Formula; Symmetry; Case; Method; Remark; Result
rock-salt CsH; -; electrons as charge carriers; HSE06 + SOC; -; "S at carrier concentration 1e+18 cm⁻³ and T = 600 K -603 uV/K; S at carrier concentration 1e+19 cm⁻³ and T = 600 K -405 uV/K; S at carrier concentration 1e+20 cm⁻³ and T = 600 K -215 uV/K; S at carrier concentration 1e+21 cm⁻³ and T = 600 K -70 uV/K"
Ca2NCl; R-3m, #166; hole carriers; r2SCAN + SOC; The holes are so heavy that they may hop rather than move in bands, which the calculation assumes; "S at carrier concentration 1e+18 cm⁻³ and T = 600 K 896 uV/K; S at carrier concentration 1e+19 cm⁻³ and T = 600 K 698 uV/K; S at carrier concentration 1e+20 cm⁻³ and T = 600 K 500 uV/K; S at carrier concentration 1e+21 cm⁻³ and T = 600 K 301 uV/K"
ZnCN2; R-3m, #166; electrons as charge carriers; r2SCAN + SOC; -; "S at carrier concentration 1e+18 cm⁻³ and T = 600 K -631 uV/K; S at carrier concentration 1e+19 cm⁻³ and T = 600 K -434 uV/K; S at carrier concentration 1e+20 cm⁻³ and T = 600 K -241 uV/K; S at carrier concentration 1e+21 cm⁻³ and T = 600 K -85 uV/K"
YNbN2; P63/mmc; holes; HSE06 + SOC; -; "S at carrier concentration 1e+18 cm⁻³ and T = 600 K 243 uV/K; S at carrier concentration 1e+19 cm⁻³ and T = 600 K 214 uV/K; S at carrier concentration 1e+20 cm⁻³ and T = 600 K 77 uV/K"
Ba2MgAsP; Cmc21; holes; r2SCAN + SOC; -; "S at carrier concentration 1e+18 cm⁻³ and T = 600 K 606 uV/K; S at carrier concentration 1e+19 cm⁻³ and T = 600 K 410 uV/K; S at carrier concentration 1e+20 cm⁻³ and T = 600 K 232 uV/K; S at carrier concentration 1e+21 cm⁻³ and T = 600 K 101 uV/K"
Na2[B(OH)4]Cl; P4/nmm; electrons; HSE06 + SOC; -; "S at carrier concentration 1e+18 cm⁻³ and T = 600 K -492 uV/K; S at carrier concentration 1e+19 cm⁻³ and T = 600 K -296 uV/K; S at carrier concentration 1e+20 cm⁻³ and T = 600 K -123 uV/K"
C4H12F2Ga2N2O8P2; P-1, #2; electrons as charge carriers; r2SCAN + SOC; -; "S at carrier concentration 1e+18 cm⁻³ and T = 600 K -544 uV/K; S at carrier concentration 1e+19 cm⁻³ and T = 600 K -348 uV/K; S at carrier concentration 1e+20 cm⁻³ and T = 600 K -164 uV/K; S at carrier concentration 1e+21 cm⁻³ and T = 600 K -41 uV/K"
ordered BaTe0.5Se0.5; Pmmn, #59; electrons as charge carriers; HSE06 + SOC; -; "S at carrier concentration 1e+18 cm⁻³ and T = 600 K -579 uV/K; S at carrier concentration 1e+19 cm⁻³ and T = 600 K -382 uV/K; S at carrier concentration 1e+20 cm⁻³ and T = 600 K -194 uV/K; S at carrier concentration 1e+21 cm⁻³ and T = 600 K -59 uV/K"
Sr6Te3SeS2; C2/m, #12; electrons as charge carriers; r2SCAN + SOC; -; "S at carrier concentration 1e+18 cm⁻³ and T = 600 K -579 uV/K; S at carrier concentration 1e+19 cm⁻³ and T = 600 K -382 uV/K; S at carrier concentration 1e+20 cm⁻³ and T = 600 K -193 uV/K; S at carrier concentration 1e+21 cm⁻³ and T = 600 K -54 uV/K"
TiCaTeO6; P312, #149; hole carriers; r2SCAN + SOC; The holes are so heavy that they may hop rather than move in bands, which the calculation assumes; "S at carrier concentration 1e+18 cm⁻³ and T = 600 K 841 uV/K; S at carrier concentration 1e+19 cm⁻³ and T = 600 K 642 uV/K; S at carrier concentration 1e+20 cm⁻³ and T = 600 K 444 uV/K; S at carrier concentration 1e+21 cm⁻³ and T = 600 K 245 uV/K"
CaZrN2; R-3m; electrons; r2SCAN + SOC; The undoped crystal's own electrons and holes change the coefficient by 10 μV/K or more up to 10¹⁸ per cm³ at 900 K, and the second set's often at heavier doping and lower temperature too. Those values hang on the gap, and on giving electrons and holes the same relaxation time. r2SCAN usually makes a gap too narrow. HSE06 gives these bands a gap of 1.38 eV; "S at carrier concentration 1e+18 cm⁻³ and T = 600 K -563 uV/K; S at carrier concentration 1e+19 cm⁻³ and T = 600 K -366 uV/K; S at carrier concentration 1e+20 cm⁻³ and T = 600 K -180 uV/K; S at carrier concentration 1e+21 cm⁻³ and T = 600 K -55 uV/K"
InCl; Cmcm, #63; hole carriers; r2SCAN + SOC; -; "S at carrier concentration 1e+18 cm⁻³ and T = 600 K 546 uV/K; S at carrier concentration 1e+19 cm⁻³ and T = 600 K 348 uV/K; S at carrier concentration 1e+20 cm⁻³ and T = 600 K 160 uV/K; S at carrier concentration 1e+21 cm⁻³ and T = 600 K 28 uV/K"
In6WO12; R-3; holes; r2SCAN + SOC; The holes are so heavy that they may hop rather than move in bands, which the calculation assumes; "S at carrier concentration 1e+18 cm⁻³ and T = 600 K 847 uV/K; S at carrier concentration 1e+19 cm⁻³ and T = 600 K 649 uV/K; S at carrier concentration 1e+20 cm⁻³ and T = 600 K 451 uV/K; S at carrier concentration 1e+21 cm⁻³ and T = 600 K 256 uV/K"
SrGeTeO6; P312, #149; electrons as charge carriers; r2SCAN + SOC; -; "S at carrier concentration 1e+18 cm⁻³ and T = 600 K -492 uV/K; S at carrier concentration 1e+19 cm⁻³ and T = 600 K -296 uV/K; S at carrier concentration 1e+20 cm⁻³ and T = 600 K -124 uV/K"
BiSrS2F; P4/nmm, #129; hole carriers; HSE06 + SOC; -; "S at carrier concentration 1e+18 cm⁻³ and T = 600 K 546 uV/K; S at carrier concentration 1e+19 cm⁻³ and T = 600 K 378 uV/K; S at carrier concentration 1e+20 cm⁻³ and T = 600 K 178 uV/K; S at carrier concentration 1e+21 cm⁻³ and T = 600 K 45 uV/K"
InSb2S4Cl; C2/m, #12; electrons as charge carriers; HSE06 + SOC; -; "S at carrier concentration 1e+18 cm⁻³ and T = 600 K -582 uV/K; S at carrier concentration 1e+19 cm⁻³ and T = 600 K -383 uV/K; S at carrier concentration 1e+20 cm⁻³ and T = 600 K -185 uV/K; S at carrier concentration 1e+21 cm⁻³ and T = 600 K -36 uV/K"
dolomite-type BaTi(BO3)2; R-3; holes; HSE06 + SOC; -; "S at carrier concentration 1e+18 cm⁻³ and T = 600 K 720 uV/K; S at carrier concentration 1e+19 cm⁻³ and T = 600 K 522 uV/K; S at carrier concentration 1e+20 cm⁻³ and T = 600 K 325 uV/K; S at carrier concentration 1e+21 cm⁻³ and T = 600 K 139 uV/K"
Ti3Zn2O8; C2/m, #12; hole carriers; HSE06 + SOC; -; "S at carrier concentration 1e+18 cm⁻³ and T = 600 K 768 uV/K; S at carrier concentration 1e+19 cm⁻³ and T = 600 K 570 uV/K; S at carrier concentration 1e+20 cm⁻³ and T = 600 K 373 uV/K; S at carrier concentration 1e+21 cm⁻³ and T = 600 K 182 uV/K"
Ca5SrS6; C2/m, #12; hole carriers; HSE06 + SOC; -; "S at carrier concentration 1e+18 cm⁻³ and T = 600 K 636 uV/K; S at carrier concentration 1e+19 cm⁻³ and T = 600 K 439 uV/K; S at carrier concentration 1e+20 cm⁻³ and T = 600 K 251 uV/K; S at carrier concentration 1e+21 cm⁻³ and T = 600 K 107 uV/K"
BaLiPO4; P31c, #159; electrons as charge carriers; HSE06 + SOC; -; "S at carrier concentration 1e+18 cm⁻³ and T = 600 K -508 uV/K; S at carrier concentration 1e+19 cm⁻³ and T = 600 K -312 uV/K; S at carrier concentration 1e+20 cm⁻³ and T = 600 K -135 uV/K"
AlBa2H7; C2/c, #15; hole carriers; HSE06 + SOC; -; "S at carrier concentration 1e+18 cm⁻³ and T = 600 K 723 uV/K; S at carrier concentration 1e+19 cm⁻³ and T = 600 K 525 uV/K; S at carrier concentration 1e+20 cm⁻³ and T = 600 K 328 uV/K; S at carrier concentration 1e+21 cm⁻³ and T = 600 K 140 uV/K"
HgS; P63/m, #176; electrons as charge carriers; HSE06 + SOC; -; "S at carrier concentration 1e+18 cm⁻³ and T = 600 K -327 uV/K; S at carrier concentration 1e+19 cm⁻³ and T = 600 K -150 uV/K; S at carrier concentration 1e+20 cm⁻³ and T = 600 K -48 uV/K"
Tl2O; R-3m, #166; electrons as charge carriers; HSE06 + SOC; -; "S at carrier concentration 1e+18 cm⁻³ and T = 600 K -541 uV/K; S at carrier concentration 1e+19 cm⁻³ and T = 600 K -345 uV/K; S at carrier concentration 1e+20 cm⁻³ and T = 600 K -164 uV/K; S at carrier concentration 1e+21 cm⁻³ and T = 600 K -55 uV/K"
thortveitite-type In2Ge2O7; C2/m, #12; electrons as charge carriers; r2SCAN + SOC; -; "S at carrier concentration 1e+18 cm⁻³ and T = 600 K -415 uV/K; S at carrier concentration 1e+19 cm⁻³ and T = 600 K -224 uV/K; S at carrier concentration 1e+20 cm⁻³ and T = 600 K -76 uV/K"
AuP; Imma, #74; electrons as charge carriers; r2SCAN + SOC; The undoped crystal's own electrons and holes change the coefficient by 10 μV/K or more up to 10¹⁸ per cm³ at 900 K, and the second set's often at heavier doping and lower temperature too. Those values hang on the gap, and on giving electrons and holes the same relaxation time. r2SCAN usually makes a gap too narrow. HSE06 gives these bands a gap of 1.19 eV; "S at carrier concentration 1e+18 cm⁻³ and T = 600 K -464 uV/K; S at carrier concentration 1e+19 cm⁻³ and T = 600 K -272 uV/K; S at carrier concentration 1e+20 cm⁻³ and T = 600 K -116 uV/K"
MgAgAs-type NiLuSb; -; hole carriers; HSE06 + SOC; -; "S at carrier concentration 1e+18 cm⁻³ and T = 600 K 85 uV/K; S at carrier concentration 1e+19 cm⁻³ and T = 600 K 255 uV/K; S at carrier concentration 1e+20 cm⁻³ and T = 600 K 148 uV/K; S at carrier concentration 1e+21 cm⁻³ and T = 600 K 45 uV/K"
MgBF5; C2/c, #15; electrons as charge carriers; HSE06 + SOC; -; "S at carrier concentration 1e+18 cm⁻³ and T = 600 K -520 uV/K; S at carrier concentration 1e+19 cm⁻³ and T = 600 K -324 uV/K; S at carrier concentration 1e+20 cm⁻³ and T = 600 K -144 uV/K"
GaCdON; Pca21, #29; hole carriers; HSE06 + SOC; -; "S at carrier concentration 1e+18 cm⁻³ and T = 600 K 692 uV/K; S at carrier concentration 1e+19 cm⁻³ and T = 600 K 494 uV/K; S at carrier concentration 1e+20 cm⁻³ and T = 600 K 299 uV/K; S at carrier concentration 1e+21 cm⁻³ and T = 600 K 121 uV/K"
Bi6Ca4O13; Amm2, #38; electrons as charge carriers; HSE06 + SOC; -; "S at carrier concentration 1e+18 cm⁻³ and T = 600 K -599 uV/K; S at carrier concentration 1e+19 cm⁻³ and T = 600 K -401 uV/K; S at carrier concentration 1e+20 cm⁻³ and T = 600 K -203 uV/K; S at carrier concentration 1e+21 cm⁻³ and T = 600 K -37 uV/K"
InAlSb2; R3m; holes; r2SCAN + SOC; The undoped crystal's own electrons and holes change the coefficient by 10 μV/K or more up to 10¹⁸ per cm³ at 900 K, and the second set's often at heavier doping and lower temperature too. Those values hang on the gap, and on giving electrons and holes the same relaxation time. r2SCAN usually makes a gap too narrow. HSE06 gives these bands a gap of 0.91 eV; "S at carrier concentration 1e+18 cm⁻³ and T = 600 K 468 uV/K; S at carrier concentration 1e+19 cm⁻³ and T = 600 K 283 uV/K; S at carrier concentration 1e+20 cm⁻³ and T = 600 K 142 uV/K"
ZnCa3Ge5O14; P321, #150; electrons as charge carriers; HSE06 + SOC; -; "S at carrier concentration 1e+18 cm⁻³ and T = 600 K -462 uV/K; S at carrier concentration 1e+19 cm⁻³ and T = 600 K -268 uV/K; S at carrier concentration 1e+20 cm⁻³ and T = 600 K -103 uV/K"
BaGeB2S6; P1, #1; hole carriers; r2SCAN + SOC; -; "S at carrier concentration 1e+18 cm⁻³ and T = 600 K 773 uV/K; S at carrier concentration 1e+19 cm⁻³ and T = 600 K 575 uV/K; S at carrier concentration 1e+20 cm⁻³ and T = 600 K 376 uV/K; S at carrier concentration 1e+21 cm⁻³ and T = 600 K 176 uV/K"